Compound	Space group	Theory	Remark	Result
tetragonal Pu3Cd	No. 99	rMS-RPBEl	-	net magnetic moment 0.00 μB per formula unit
orthorhombic La3InO6	No. 36	r²SCANh	-	total magnetic moment per formula unit 0.00 μB
trigonal SrSnGe	No. 156	r²SCAN+rVV10	-	net magnetic moment 0.00 μB/formula unit
orthorhombic Cs2Zn3S4	No. 21	r²SCAN+rVV10	-	net magnetic moment 0.00 μB/formula unit
orthorhombic MnPdTe	No. 62	r2SCAN meta-GGA	-	magnetic moment 0.00 μB/formula unit
cubic barium plutonate	No. 221	r²SCAN+rVV10	-	total magnetic moment 0.00 μB per formula unit
tetragonal Hf2VTe2	No. 139	r²SCAN+rVV10	-	magnetic moment per formula unit 0.00 μB
orthorhombic Sc3O4F	No. 63	r2SCAN meta-GGA	-	magnetic moment 0.00 μB per formula unit
monoclinic RuSb3O7	No. 5	r2SCAN meta-GGA	-	magnetic moment 0.00 μB per formula unit
Co2ZnGa4Ge	Cmm2	r²SCAN+rVV10	-	total magnetic moment 0.00 μB/formula unit
hexagonal Mg2Ge3O8	No. 186	HSE06 hybrid DFT	-	total spin moment 0.00 μB per formula unit
tetragonal KCuIn2S4	No. 119	r2SCAN meta-GGA	-	magnetic moment per formula unit 0.00 μB
trigonal strontium nickel niobate	No. 164	r2SCAN meta-GGA	-	magnetic moment 0.00 μB/formula unit
cubic TiFe4Si3	No. 229	r2SCAN meta-GGA	-	total magnetic moment 0.00 μB per formula unit
tetragonal bismuth oxytelluride	No. 139	r²SCAN+rVV10	-	net moment 0.00 μB/formula unit
orthorhombic TiFePb	No. 63	r2SCAN meta-GGA	-	net magnetic moment 0.00 μB per formula unit
triclinic Ga3TiO6	No. 2	r²SCAN+U+rVV10	-	net moment 0.00 μB/formula unit
tetragonal CoGa3	No. 136	optB88-vdW	-	net magnetic moment 0.00 μB per formula unit
monoclinic molybdenum pentafluoride	No. 12	r²SCAN+D4	-	total magnetic moment 0.00 μB/formula unit
hexagonal MnHg3OF6	No. 186	r2SCAN meta-GGA	another spin order may be lower	total spin moment 4.99 μB/formula unit
monoclinic Ca2BeWN4	No. 5	r²SCAN+rVV10	-	magnetic moment per formula unit 0.00 μB
monoclinic Ba2YAg5S6	No. 12	r2SCAN meta-GGA	-	magnetic moment 0.00 μB per formula unit
orthorhombic Gd2Ni3B6	No. 65	r2SCAN meta-GGA	-	total spin moment per formula unit 14.84 μB
orthorhombic Er2Au	No. 62	r2SCAN meta-GGA	4f moments left out	total magnetic moment per formula unit 0.00 μB